Computed values

| formula | symmetry | method | result |
|---|---|---|---|
| Bi2FeGaO6 | R3 | r2SCAN | total magnetic moment 0.00 μB per formula unit |
| V2AlN | P6_3/mmc | r2SCAN | magnetic moment 0.00 μB per formula unit |